GeO in Pca2$_1$, 2D form, number of layers: 1
functional: rVV10
cleavage energy: 0.37 J/m2

PdPtCu2 in Cmmm
functional: r2SCAN meta-GGA
states at Fermi level with spin-orbit coupling: 0.66 per eV per atom

Cu3GaS4 in I-42m
functional: r2SCAN meta-GGA
remark: without scattering by electrons; metallic, and in good metals electrons carry most of the heat; the lattice part leaves out scattering by electrons, so may be too high
electronic thermal conductivity by Wiedemann Franz at 300 K: 26.00 W/(m K)
lattice thermal conductivity along a at 300 K by the Boltzmann equation in r2SCAN: 21.03 W/(m K)
lattice thermal conductivity along b at 300 K by the Boltzmann equation in r2SCAN: 21.03 W/(m K)
lattice thermal conductivity along c at 300 K by the Boltzmann equation in r2SCAN: 22.44 W/(m K)
mean lattice thermal conductivity with one isotope of each element at 300 K by the Boltzmann equation in r2SCAN: 21.89 W/(m K)
lattice thermal conductivity in its best direction at 300 K by the Boltzmann equation in r2SCAN: 22.44 W/(m K)

Sc$_2$Cu$_2$Zn in Immm
functional: r2SCAN meta-GGA
net magnetic moment: 0.04 μB/atom

CaThP$_2$ in R$\bar{3}$m
functional: r2SCAN+rVV10
hole mass (in the ab plane): 0.63 m_e
hole mass (along c): 0.84 m_e

ZrRhIn in P-62m
functional: r2SCAN meta-GGA
resistivity times mean free path along worst axis: 27.2 ×10⁻¹⁶ Ω m²

corundum-type Mg4Ta2O9 in P-3c1, on the r2SCAN structure
functional: HSE06 hybrid DFT
calculated band gap: 5.98 eV

Ba$_2$NiTe$_2$F$_2$ in P$\bar{4}$m2
functional: r2SCAN meta-GGA
sizes of spin moments (with spin-orbit coupling, Ni): 0.57 μB

CaMg$_2$Ge in P4/nmm
functional: r2SCAN meta-GGA
permittivity at 633 nm (ε1): 12
permittivity at 633 nm (ε2): 22

NaCoBr$_3$ in Ama2
functional: r2SCAN+U+rVV10
energy above hull: 58 meV/atom
density: 3.52 g/cm³

SrLaAu$_2$Ge$_2$ in Imm2
functional: r2SCAN meta-GGA
remark: metallic, and in good metals electrons carry most of the heat
bulk over shear modulus: 2.31
longitudinal sound speed: 3.61 km/s
transverse sound speed: 1.89 km/s
mean sound speed: 2.12 km/s
Debye temperature: 217 K
minimum lattice thermal conductivity: 0.49 W/(m K)

CaLaAgTeSe$_2$ in Cmcm
functional: r2SCAN+rVV10 shifted to the HSE06 gap
refractive index at long wavelengths: 2.66
electronic permittivity: 7.07
refractive index at 589 nm: 2.96
birefringence at long wavelengths: 0.037
birefringence at 589 nm: 0.058
onset of direct absorption at 1 per μm: 2.43 eV

MgAu$_2$Al in P4/mmm
functional: r2SCAN meta-GGA
unscreened plasma energy of free electrons: 8.50 eV
least unscreened plasma energy over polarisations: 8.29 eV
lowest plasmon: 12.52 eV
plasmonic quality −ε1/ε2 at 633 nm: 1.2
sunlight absorbed by an opaque piece: 18 %
daylight through a 10 nm film: 16 %

TaRhCu$_2$ in I$\bar{4}$m2
functional: r2SCAN meta-GGA
volume: 13.6 Å³/atom

Ce$_6$Pd$_{12}$In$_5$ in P6$_3$/mcm
functional: r2SCAN meta-GGA
mean Bader charge (Ce): 1.49 e
mean Bader charge (Pd): -0.85 e
mean Bader charge (In): 0.25 e

CdZnTe$_2$ in P$\bar{4}$m2, vacancy-mediated Zn self-diffusion, ion charge: 2, path: the easiest
functional: HSE06 on a learned potential's paths
migration barrier: 1.34 eV

La$_2$Ni$_4$Ga$_3$Sn in P$\bar{4}$m2
functional: r2SCAN meta-GGA
formation energy: -0.56 eV/atom

tetragonal ZnP$_2$(001) on cubic ZnSe(100)
functional: r2SCAN+rVV10
work of separation: 0.475 J/m²
shortest distance across: 2.32 Å
interface dipole: -0.334 eV

KFe$_3$Cl$_8$ in C2/m
functional: r2SCAN+U+rVV10
magnetisation: 0.19 T
spin polarisation at Fermi level: -100 %

C$_4$H$_{12}$BKO$_{12}$Sr in P1
functional: r2SCAN and r2SCAN+rVV10
remark: signs depend on the cell's orientation
Pockels coefficient (r23): -0.34 pm/V
Pockels coefficient (r21): 0.23 pm/V
Pockels coefficient (r51): -0.14 pm/V
Pockels coefficient (r52): -0.11 pm/V
Pockels coefficient (r53): 0.11 pm/V
Pockels coefficient (r32): 0.11 pm/V

TlMn$_2$Br$_6$ in P$\bar{3}$1m
functional: r2SCAN+U+rVV10
net magnetic moment: 0.00 μB/atom

TiSnO$_4$ in I$\bar{4}$m2, ε$_{biax}$ = +4.5% in the (001) plane, all other strains zero
functional: HSE06+BSE
binding energy of the lowest direct exciton: 0.712 eV
energy of the lowest bright exciton: 3.238 eV
refractive index at 589 nm with excitons: 2.370

Ti$_3$S$_3$SeTe$_2$ in P31m
functional: r2SCAN+D3(BJ)
lowest optical phonon at the zone centre (negative if imaginary): 100.5 cm⁻¹

La2Pd2Si in Immm
functional: r2SCAN meta-GGA
electrons per atom (filled shells, La 5d): 2.1
band centre from the Fermi level (filled shells, La 5d): -2.50 eV
electrons per atom (filled shells, La 4f): 0.2
band centre from the Fermi level (filled shells, La 4f): -2.07 eV
electrons per atom (filled shells, Pd 4d): 9.2
band centre from the Fermi level (filled shells, Pd 4d): -3.61 eV